Calculated properties

TcO2F3 (space group P21/c, monoclinic) | HSE06 | calculated Eg (direct): 4.34 eV
LiFeF4 (space group C2, monoclinic) | PBE | calculated Eg (direct): 1.05 eV
PbTeI6 (space group P312, trigonal) | HSE06 | calculated Eg (direct): 1.91 eV
KLiS (space group P4/nmm, tetragonal) | PBE | calculated Eg (direct): 3.10 eV